Calculated properties

Ba2Sb (I4/mmm, No. 139), -1.5% strain along [110], no Poisson relaxation; PBEsol; lowest optical phonon at the zone centre (negative if imaginary): 14.42 cm⁻¹
ScTe (P-6m2); G0W0@r2SCAN; lifetime of electrons at 2 eV by G0W0: 3.3 fs; inelastic mean free path of electrons at 2 eV by G0W0: 0.8 nm; inelastic mean free path of electrons at 5 eV by G0W0: 0.7 nm; lifetime of holes at 2 eV by G0W0: 12.1 fs; inelastic mean free path of holes at 2 eV by G0W0: 3.9 nm
Heusler GaMnCo2 (Fm-3m, No. 225), Pd-on-Mn substitution, on 1 of 8 sublattice sites; MS-PBEl; density of states within about 0.4 eV of the Fermi level: 0.704 states/eV per atom; spin polarisation near the Fermi level: 27.94 %; largest spin moment on one atom: 2.856 μB
Lu2Ba2O5 (Ima2, No. 46); r²SCAN; static dielectric constant: 15.7
ZnHgTe2 (P-4m2, No. 115), Li-on-Zn substitution, defect formation energy minimized over growth conditions; r2SCAN+rVV10 with HSE06 band edges; formation energy with Fermi level in mid gap: 0.07 eV
C18H26N6O10 (P-1, No. 2); r2SCAN+rVV10; electron mass (at 2° from b): 1.9 m_e; electron mass (at 4° from the normal to the bc plane): 3.2 m_e
V4Mo (R-3m); r²SCAN; absorption of a small sphere in water (400 to 700 nm): 10 μm²/μm³; absorption of a small sphere in water (700 to 1350 nm): 4.6 μm²/μm³
AlPtSm (Pnma, No. 62); r²SCAN; permittivity at 633 nm (ε1): -2.1; permittivity at 633 nm (ε2): 15